First-principles data

| compound | symmetry | case | method | remark | result |
|---|---|---|---|---|---|
| Ca2PtSe | R-3m | - | DFT-PBEsol | - | lowest ω_opt(Γ) (< 0 if imaginary) 89.53 cm-1 |
| rhombohedral YNiAl4Ga2 | R-3m, rhombohedral | - | PET-OMat-S (machine-learned potential) | - | lowest ω_opt(Γ) (< 0 if imaginary) 75.02 cm-1 |
| rhombohedral K2CdGeCl6 | R3, rhombohedral | - | DFT-HSE06 | - | lowest ω_opt(Γ) (< 0 if imaginary) 26.25 cm-1 |
| PbSi6C7 | I-4m2 | - | PET-OMAD-S (machine-learned potential) | - | lowest ω_opt(Γ) (< 0 if imaginary) 92.07 cm-1; average lattice thermal conductivity at 300 K 131.1 W/m·K; in-plane (⊥ c) lattice thermal conductivity at 300 K 181.2 W/m·K; κl,avg (300 K, no isotope scattering) 144.2 W/m·K |
| triclinic HfSe2Cl2 | P-1, triclinic | - | r2SCAN+D3(BJ) | - | lowest ω_opt(Γ) (< 0 if imaginary) 67.09 cm-1 |
| tetragonal Y2ZnIn | P4/mmm, tetragonal | +2.4% [001] uniaxial strain | DFT-PBEsol | - | lowest ω_opt(Γ) (< 0 if imaginary) 101.0 cm-1 |
| pyrochlore Lu2V2O7 | Fd-3m, cubic | uniaxially strained by +2.4% along [110], zero transverse strain | DFT-PBEsol | - | lowest ω_opt(Γ) (< 0 if imaginary) -315.7 cm-1 |
| orthorhombic Ge2Sn | Imm2, orthorhombic | - | DFT-r2SCAN | metallic, and in good metals electrons carry most of the heat; the lattice part leaves out scattering by electrons, so may be too high | lowest ω_opt(Γ) (< 0 if imaginary) 59.82 cm-1; average lattice thermal conductivity at 300 K 25.19 W/m·K; κl,avg (300 K, no isotope scattering) 27.27 W/m·K |
| monoclinic Lu2Ti2O7 | C2/m, monoclinic | +3% [001] uniaxial strain | DFT-r2SCAN | - | lowest ω_opt(Γ) (< 0 if imaginary) 100.8 cm-1 |
| tetragonal Hf3TiRh2 | P4mm, tetragonal | - | DFT-PBEsol | - | lowest ω_opt(Γ) (< 0 if imaginary) 65.15 cm-1 |
| rhombohedral Ti2N | R-3m, rhombohedral | using the Mo2N cell parameters | DFT-r2SCAN | - | lowest ω_opt(Γ) (< 0 if imaginary) 205.1 cm-1 |
| rhombohedral SrCu4P2 | R-3m, rhombohedral | using the BaCu4P2 cell parameters | DFT-PBEsol | - | lowest ω_opt(Γ) (< 0 if imaginary) 70.01 cm-1 |
| tetragonal RuPd2NiGe2 | P-4m2, tetragonal | +1.5% [001] uniaxial strain | DFT-HSE06 | - | lowest ω_opt(Γ) (< 0 if imaginary) 82.51 cm-1 |
| monoclinic W3MoS4O4 | Pm, monoclinic | -3% [100] uniaxial strain | r2SCAN+D3(BJ) | - | lowest ω_opt(Γ) (< 0 if imaginary) 16.59 cm-1 |
| rhombohedral CdZn6S7 | R3m, rhombohedral | - | Stillinger-Weber (force field) | - | lowest ω_opt(Γ) (< 0 if imaginary) 33.66 cm-1 |
| Gd2BiO2 | I4/mmm | +0.5% uniaxial strain along [001] | DFT-r2SCAN | - | lowest ω_opt(Γ) (< 0 if imaginary) 54.14 cm-1 |